compound	symmetry	case	theory	remark	result
beta-Sn	I41/amd	+1.6% biaxial strain in the (001) plane	PBE+D3(BJ)	doubtful	strain energy per atom 3.249 meV per atom
CrN	I4/mmm	+1% biaxial strain in the (001) plane, other dimensions held	SevenNet-l3i5 (machine-learned potential)	-	strain energy per atom 2.020 meV per atom; half-trace of the in-plane stress tensor (compression negative) 3.583 GPa
HgZnSSe	R3m	+0.5% biaxial strain in the (0001) plane	DFT (PBEsol)	-	strain energy per atom 0.261 meV per atom; half-trace of the in-plane stress tensor (compression negative) 0.525 GPa
B3 ZnO	-	+1.5% biaxial strain in the (001) plane	RPBE	-	strain energy per atom 1.701 meV per atom; half-trace of the in-plane stress tensor (compression negative) 1.429 GPa